Simulation summary

Task: estimate the DFT-r2SCAN result for CaMgPH (R-3m) ((0001) in-plane biaxial strain of +2%, no out-of-plane cell relaxation).
Answer: harmonic mean of the directional hole effective masses 0.448 m_0, E_strain 6.448 meV atom⁻¹ and average in-plane normal stress (+ tensile, − compressive) 2.795 GPa

Q: What does DFT-r2SCAN give for Mg3MnNi2 (Fd-3m)?
A: The shear modulus is 49.9 GPa, the Young's modulus E is 123 GPa, the Poisson's ratio ν is 0.23, the volumetric mass density is 4.33 g/cm3, the modulus of hydrostatic compression is 76.1 GPa and the A^U is 0.02.

Task: estimate the r2SCAN+rVV10 result for the Au(111)/HfO2(−111) (baddeleyite structure) interface.
Answer: interface distance d_int 2.09 Å

Task: estimate the DFT-HSE06 result for SrFeBP2O8(OH)2 (C2/c).
Answer: high-frequency dielectric constant ε_∞ 2.92, refraction index 1.71, double refraction 0.039, reflectance R (hν < E_g) 0.069 and high-frequency polarizability α_∞ 16.8 Å³ per formula unit

Q: What does r2SCAN+rVV10 give for K2Ag2TiS4 (P42/mcm)?
A: The V/N is 24.6 A^3/atom.

Q: What does DFT (LDA) give for TiTa2Mo3 (Cmm2)?
A: The ΔE_f is -0.04 eV atom⁻¹.

Task: estimate the r2SCAN+rVV10 result for cubic perovskite caesium tin iodide.
Answer: energy spacing of the two uppermost valence bands 2.11 eV

Task: estimate the DFT-r2SCAN result for Sr5Pd2Ga (I4/mcm).
Answer: Sr 4d contribution to N(E_F) in states per eV per Sr atom 0.28, Pd 4d contribution to N(E_F) in states per eV per Pd atom 0.046, Ga 4s contribution to N(E_F) in states per eV per Ga atom 0.034 and Ga 4p contribution to N(E_F) in states per eV per Ga atom 0.40

Q: What does DFT-r2SCAN give for CaAuAl6 (P4/mmm)?
A: The average Ca Bader charge is 1.37 e, the average Au Bader charge is -3.66 e and the average Al Bader charge is 0.46 e.

Q: What does r2SCAN+rVV10 with HSE06 band edges give for R-3m RbLaSe2(10-14) on P-3m1 ZrS2(0001)?
A: The VBO (RbLaSe2 − ZrS2) is 1.10 eV and the CBO (RbLaSe2 − ZrS2) is 2.30 eV.

Task: estimate the r2SCAN with spin–orbit coupling result for holes in InSbSe3 (Cmc21) (remark: The undoped crystal's own electrons and holes change the coefficient by 10 μV/K or more up to 10¹⁸ per cm³ at 600 K and up to 10¹⁹ at 900 K, and the second set's often at heavier doping and lower temperature too. Those values, of which some even have their sign reversed, hang on the gap, and on giving electrons and holes the same relaxation time. r2SCAN usually makes a gap too narrow. HSE06 gives these bands a gap of 0.58 eV).
Answer: thermopower at 600 K for a doping level of 1e+18 cm⁻³ 278 μV/K, thermopower at 600 K for a doping level of 1e+19 cm⁻³ 380 μV/K, thermopower at 600 K for a doping level of 1e+20 cm⁻³ 214 μV/K and thermopower at 600 K for a doping level of 1e+21 cm⁻³ 79 μV/K

Task: estimate the DFT-PBEsol result for In4AlAs2Bi3 (Imm2).
Answer: V/N 32.5 A^3/atom